## tetragonal Na5HCl4 (I4/mmm, tetragonal)
r2SCAN results
cell volume V: 416.2 Å³
number of formula units Z: 2

## Co5Ge3 (P63/mcm)
PBEsol results
cell volume V (Z = 2): 191.1 Å³
volume per atom: 11.94 Å³

## tetragonal VW3 (P4/mmm, tetragonal)
PBEsol results
cell volume V (Z = 1): 59.96 Å³

## monoclinic RbUO3Cl (P2_1/m, monoclinic)
r2SCAN+rVV10 results
cell volume V: 245.6 Å³
number of formula units Z: 2
volume per atom: 20.47 Å³

## trigonal FeCoNi (P3m1, trigonal)
EAM (force field) results
cell volume V: 34.02 Å³
number of formula units Z: 1
volume per atom: 11.34 Å³

## rhombohedral Al4AsSb3 (R3m, rhombohedral)
MACE-MPA-0 (machine-learned potential) results
cell volume V (hexagonal axes): 675.9 Å³
number of formula units Z: 3

## rhombohedral zinc silicon nitride (R3m, rhombohedral)
SevenNet-l3i5+D3(BJ) (machine-learned potential) results
cell volume V (hexagonal axes, Z = 3): 125.7 Å³

## monoclinic InHf2Te4 (P2/m, monoclinic)
r2SCAN+rVV10 results
cell volume V: 222.7 Å³
number of atoms in the cell: 7

## rhombohedral Fe6SnSi (R-3m, rhombohedral)
SevenNet-l3i5 (machine-learned potential) results
cell volume V (hexagonal axes): 298.9 Å³
number of formula units Z: 3

## orthorhombic H4N2SO2 (Fdd2, orthorhombic)
r2SCAN+rVV10 results
cell volume V: 658.8 Å³
number of formula units Z: 8
volume per atom: 9.150 Å³

## orthorhombic silicon disulfide (Pna2_1, orthorhombic)
PBEsol results
cell volume V: 257.5 Å³
number of atoms in the cell: 12

## VPd5Cu2 (Pbam)
r2SCAN results
cell volume V: 223.7 Å³
number of formula units Z: 2
volume per atom: 13.98 Å³

## tetragonal Rb2Sc2Bi2S (I4/mmm, tetragonal)
optB88-vdW results
cell volume V (Z = 2): 462.8 Å³

## Chevrel-phase TmMo6S8
r2SCAN results
cell volume V (hexagonal axes, 45 atoms): 810.0 Å³

## Ag2Zn2InGa (Pm)
HSE06 results
cell volume V (6 atoms): 109.1 Å³

## tetragonal ScInGa2N4 (I-4, tetragonal)
optB88-vdW results
cell volume V (16 atoms): 216.7 Å³